Calculations on IrRb4F10 (I4/m) with DFT (r2SCAN) yield a product of resistivity and electron mean free path along the least favourable axis of 418 ×10⁻¹⁶ Ω m² and a degree of spin polarization of the current of -100 %.